DFT results

Formula; Symmetry; Method; Remark; Result
Ir2 Mn1 Si1; I4/mmm, No. 139; r²SCAN; -; cell volume V (8 atoms) 107.0 Å³
Au1 Bi1 K2; Cmcm, No. 63; r2SCAN+rVV10; -; cell volume V (Z = 4) 550.6 Å³
C1 N1 Nb1 Zr1; P3m1, No. 156; PBE; -; "cell volume V 46.85 Å³; number of atoms in the cell 4"
Ta3AsP2; Imm2; PBE; -; "cell volume V (24 atoms) 395.1 Å³; volume per atom 16.46 Å³"
Cu1 In4 Mn1; I422, No. 97; PET-OMat-S (machine-learned potential); not the ground state; "cell volume V 242.7 Å³; number of formula units Z 2; volume per atom 20.23 Å³"
MnPt2Sn; Fm-3m; r²SCAN; -; "cell volume V 264.7 Å³; number of formula units Z 4"
Be1 Ge1 O4 Pb1; P6_3, No. 173; r²SCAN; -; "cell volume V 190.0 Å³; number of atoms in the cell 14"
Pb2Si2GeC3; Fmm2; PET-OMat-S (machine-learned potential); doubtful: it relaxed to a cell whose proportions differ from the given one's by over 8%; "cell volume V 562.3 Å³; number of atoms in the cell 32"
CaSc4; I4/mmm; r²SCAN; -; cell volume V (Z = 2) 279.6 Å³
S1 Zr1; P4/nmm, No. 129; PBE; -; "cell volume V 72.02 Å³; number of atoms in the cell 4"
HfZr4Ag; P4/mmm; r²SCAN; -; "cell volume V 132.2 Å³; number of formula units Z 1; volume per atom 22.03 Å³"
Al2 As1 Ga2 Sb3; Cm, No. 8; PBEsol; -; "cell volume V 435.2 Å³; number of formula units Z 2"
MnFe2Ni3; Pmmm; MEAM (force field); -; "cell volume V (Z = 1) 69.41 Å³; volume per atom 11.57 Å³"
Ir1 Ru1; P4/mmm, No. 123; PBEsol; -; "cell volume V (Z = 1) 27.31 Å³; volume per atom 13.66 Å³"
Al3 As3 In1 Sb1; P3m1, No. 156; r²SCAN; -; "cell volume V 206.6 Å³; number of formula units Z 1"
tetragonal LaOF; P4/nmm, No. 129; BLYP; -; "cell volume V 102.3 Å³; number of formula units Z 2; volume per atom 17.06 Å³"
As7 Li2 Te12; Cm, No. 8; r²SCAN; -; "cell volume V (42 atoms) 1194 Å³; volume per atom 28.43 Å³"
Os1 Pb1 Sc2; Fm-3m, No. 225; r²SCAN; -; cell volume V (Z = 4) 312.5 Å³
Mg4 Pd7 Sb4; P-43m, No. 215; r²SCAN; -; "cell volume V 268.5 Å³; number of atoms in the cell 15"
Al2 As3 B3 Sb2; Imm2, No. 44; HISS; -; "cell volume V 375.8 Å³; number of atoms in the cell 20"
Zn3Ge2; P4/mbm; PBE; -; "cell volume V 183.8 Å³; number of formula units Z 2"
Cd2 S1 Se1 Te3 Zn3; Cm, No. 8; PET-MAD-S 1.6 (machine-learned potential); -; "cell volume V 557.4 Å³; number of formula units Z 2; volume per atom 27.87 Å³"
C3 Mo1 Nb1 Zr2; R3m, No. 160; r2SCAN+D3(BJ)+SOC; -; "cell volume V (hexagonal axes, 21 atoms) 272.5 Å³; volume per atom 12.97 Å³"
Cl1 La1 Nb2 Ni1 O7; P4/mmm, No. 123; r²SCAN; -; "cell volume V 176.2 Å³; number of atoms in the cell 12"
C1 O6 Sn2; C222, No. 21; SevenNet-l3i5 (machine-learned potential); -; "cell volume V (Z = 2) 303.8 Å³; volume per atom 16.88 Å³"
PbO; Pmn21; rev-vdW-DF2; -; "cell volume V 76.29 Å³; number of formula units Z 2; volume per atom 19.07 Å³"
VSi6C6HS2; P3m1, No. 156; r²SCAN; -; "cell volume V (Z = 1) 184.5 Å³; volume per atom 11.53 Å³"
Be1 Ge2 Mg1 P4; I-4, No. 82; MS1; -; cell volume V (Z = 2) 315.7 Å³
Bi2 Mn1 Se4; C2/m, No. 12; PET-OMat-S (machine-learned potential); -; cell volume V (Z = 4) 772.3 Å³
Bi1 Fe1 O3; R-3c, No. 167; AM05+U; -; cell volume V (hexagonal axes, 30 atoms) 353.1 Å³
Cl3 Sc1; R-3, No. 148; SCAN+rVV10; -; cell volume V (hexagonal axes, Z = 6) 608.8 Å³
Si2H5Cl; Cmc21; r2SCAN+D4; -; "cell volume V 533.4 Å³; number of atoms in the cell 32"